tetragonal Tl<sub>2</sub>ReNCl<sub>4</sub> (space group P4mm) | rev-vdW-DF2 | cell volume: 213.9 Å³ | number of formula units Z: 1
rhombohedral Cr<sub>2</sub>CdC (space group R3m) | r²SCAN+rVV10 | unit cell volume (hexagonal axes, 12 atoms): 152.4 Å³